Li$_{6}$CuCl$_{8}$ (lithium copper chloride) [I4/mmm, tetragonal]
functional: r2SCAN+U
antiferromagnetic transition temperature: 5.1 K
mean-field estimate of the ordering temperature: 11 K
Curie–Weiss temperature: -7.9 K
energy span of the magnon dispersion: 6.6 meV
max. magnon speed: 4.4 km s⁻¹
magnon velocity (minimum): 0.16 km s⁻¹